Calculated properties

BeCuP [R-3m] was studied in PET-OMAD-S (machine-learned potential), where its volume of the conventional unit cell (hexagonal axes, 18 atoms) equals 221.1 Å³.

Within r²SCAN, ScWCu2C [C2/m] is found to have a unit cell volume of 2112 Å³, a number of atoms in the cell of 160 and a volume per atom of 13.20 Å³.

Within r²SCAN, the lanthanum lutetium oxide La3LuO6 [#146] is found to have a cell volume V (hexagonal axes) of 492.3 Å³, a number of atoms in the cell of 30 and a volume per atom of 16.41 Å³.

Ba2ZrSi2O8 [#100] was studied in r²SCAN, where its unit cell volume (26 atoms) equals 397.3 Å³ and its volume per atom equals 15.28 Å³.

Within GGA-PBE, the gadolinium manganese silicide GdMnSi [#129] is found to have a unit cell volume of 112.1 Å³ and a number of formula units Z of 2.

Within PET-OMAD-S (machine-learned potential), MgBeSi2P4 [#82] is found to have a unit cell volume of 297.2 Å³ and a number of formula units Z of 2.

Ge3Si7 [#8] was studied in r²SCAN, where its unit cell volume equals 417.2 Å³ and its number of atoms in the cell equals 20.

Within GGA-PBEsol, the potassium sodium aluminum silicide KNaAl2Si2 [#99] is found to have a volume of the conventional unit cell of 136.8 Å³ and a number of formula units Z of 1.

Within r²SCAN, palladium diantimonide [#58] is found to have a unit cell volume of 143.6 Å³, a number of atoms in the cell of 6 and a volume per atom of 23.93 Å³.

Within PET-OMat-S (machine-learned potential), CoMg4 intermetallic [#221] is found to have a cell volume (5 atoms) of 112.2 Å³ and a volume per atom of 22.44 Å³.

Within r²SCAN, MoGeSi [#129] is found to have a volume of the conventional unit cell of 89.94 Å³ and a number of atoms in the cell of 6.

Within mBEEF, USeAs [#129] is found to have a unit cell volume of 134.8 Å³ and a number of atoms in the cell of 6.

Zr9Mo4Ru intermetallic [#194] was studied in r²SCAN, where its cell volume equals 572.3 Å³, its number of atoms in the cell equals 28 and its volume per atom equals 20.44 Å³.

Within GGA-PBE, L12 Mn3Pt [Pm-3m] is found to have a conventional cell volume (4 atoms) of 51.56 Å³.

Within OFR2, ScPt2Sn intermetallic [#123] is found to have a volume of the unit cell (4 atoms) of 70.29 Å³.

BaRh2Zn3 intermetallic [#191] was studied in HSE, where its unit cell volume equals 115.2 Å³ and its number of atoms in the cell equals 6.

hafnium oxysulfide [#129] was studied in ωB97X, where its unit cell volume (Z = 2) equals 80.90 Å³.

the zirconium silver silicide ZrAg3Si [#63] was studied in r²SCAN, where its unit cell volume equals 357.6 Å³ and its number of atoms in the cell equals 20.

Within PET-OMat-S (machine-learned potential), Cd4N6ICl [#5] (remark: doubtful: it relaxed to a cell whose proportions differ from the given one's by over 8%) is found to have a unit cell volume of 389.1 Å³, a number of atoms in the cell of 24 and a volume per atom of 16.21 Å³.

CsYP2Se5S2 [C2] was studied in r²SCAN+rVV10, where its volume of the conventional unit cell (22 atoms) equals 653.8 Å³.

CdTiO3 [R3c] was studied in MACE-MPA-0 (machine-learned potential), where its volume of the unit cell (hexagonal axes, Z = 6) equals 352.6 Å³.

Within GGA-PBEsol, CrGeF4 [#15] (remark: not the ground state) is found to have a conventional cell volume of 333.1 Å³, a number of formula units Z of 4 and a volume per atom of 13.88 Å³.

Within SevenNet-0 (machine-learned potential), Sc6IrRh3Cu2 intermetallic [#8] is found to have a unit cell volume (Z = 2) of 411.2 Å³.

the strontium iridium oxide Sr6IrO [#162] was studied in PET-OMAD-S (machine-learned potential), where its cell volume V equals 309.7 Å³ and its number of atoms in the cell equals 8.

Within PET-OMAD-S (machine-learned potential), tetragonal scheelite BVO is found to have a unit cell volume (Z = 4) of 301.8 Å³.

the barium zinc beryllium oxide BaZnBe2O4 [#190] was studied in r²SCAN, where its unit cell volume (16 atoms) equals 193.0 Å³ and its volume per atom equals 12.06 Å³.

Ba2AuTl [Cmcm] was studied in r²SCAN, where its unit cell volume (16 atoms) equals 548.8 Å³ and its volume per atom equals 34.30 Å³.

the zinc mercury telluride ZnHg3Te4 [#38] was studied in HSE12s, where its unit cell volume (16 atoms) equals 536.5 Å³.

Within r²SCAN, CaMg2CdTe3Se [#71] is found to have a volume of the unit cell (Z = 2) of 434.3 Å³.

Within vdW-DF2, the rubidium potassium palladium chloride RbKPdCl4 [#47] is found to have a unit-cell volume of 222.4 Å³ and a number of atoms in the cell of 7.

the cadmium nitride CdN3 [#14] was studied in r²SCAN+D3(BJ), where its conventional cell volume equals 235.8 Å³, its number of atoms in the cell equals 16 and its volume per atom equals 14.74 Å³.

Within TM, LuSH [#187] is found to have a cell volume V (3 atoms) of 41.29 Å³ and a volume per atom of 13.76 Å³.